Calculated properties

1. dolomite-type SrSn(BO3)2 in R-3: harmonic phonons in HSE06 (as a correction to r2SCAN's) S_vib (298 K, HSE06) 164 J/(mol K), isochoric phonon heat capacity at 298 K (harmonic, HSE06 hybrid functional) 159 J/(mol K), HSE06 ratio of the top to the bottom of the first phonon gap (1 if gapless) 1.21, HSE06 highest zone-center phonon frequency without the non-analytical correction 1261 cm^-1, HSE06 most negative phonon frequency (0 if no imaginary modes) 0 cm^-1, minimum Γ-point optical mode frequency with the HSE06 hybrid functional (imaginary modes negative) 120 cm^-1
2. Ba4MnTiO8 in Cmmm: harmonic phonons in HSE06 (as a correction to r2SCAN's, with PBEsol+U's Born charges) S_vib (298 K, HSE06) 336 J/(mol K), isochoric phonon heat capacity at 298 K (harmonic, HSE06 hybrid functional) 291 J/(mol K), HSE06 ratio of the top to the bottom of the first phonon gap (1 if gapless) 1.03, HSE06 highest zone-center phonon frequency without the non-analytical correction 714 cm^-1, HSE06 most negative phonon frequency (0 if no imaginary modes) 0 cm^-1, minimum Γ-point optical mode frequency with the HSE06 hybrid functional (imaginary modes negative) 32 cm^-1
3. LaWN3 in R3c: harmonic phonons in HSE06 (as a correction to r2SCAN's) S_vib (298 K, HSE06) 108.5 J/(mol K), isochoric phonon heat capacity at 298 K (harmonic, HSE06 hybrid functional) 94.5 J/(mol K), HSE06 ratio of the top to the bottom of the first phonon gap (1 if gapless) 1.18, HSE06 highest zone-center phonon frequency without the non-analytical correction 1014 cm^-1, HSE06 most negative phonon frequency (0 if no imaginary modes) 0 cm^-1, minimum Γ-point optical mode frequency with the HSE06 hybrid functional (imaginary modes negative) 89 cm^-1
4. β-aluminum titanate (Al2TiO5) in Cmcm: harmonic phonons in HSE06 (as a correction to r2SCAN's) S_vib (298 K, HSE06) 104.0 J/(mol K), isochoric phonon heat capacity at 298 K (harmonic, HSE06 hybrid functional) 133.6 J/(mol K), HSE06 ratio of the top to the bottom of the first phonon gap (1 if gapless) 1, HSE06 highest zone-center phonon frequency without the non-analytical correction 907 cm^-1, HSE06 most negative phonon frequency (0 if no imaginary modes) 0 cm^-1, minimum Γ-point optical mode frequency with the HSE06 hybrid functional (imaginary modes negative) 162 cm^-1 [expt.: standard entropy = 109.7 J/(mol K) (298 K), heat capacity = 136.4 J/(mol K) (298 K)]